DFT results

crystal & symmetry & method & E(lowest collinear) − E(spin spiral) via the generalized Bloch theorem [meV per magnetic atom] \\
\hline
NiVF6 & R-3 & LDA+U, by the generalised Bloch theorem & 0.0 \\